DFT results

Calculations on chalcopyrite MgSiAs2 in I-42d with DFT (r2SCAN) yield a heat capacity per unit mass at 300 K of 0.440 J g⁻¹ K⁻¹.
With DFT (r2SCAN), we obtain for hexagonal Sr<sub>6</sub>GaN<sub>5</sub> in P6<sub>3</sub>/mcm a heat capacity per unit mass at 300 K of 0.403 J g⁻¹ K⁻¹.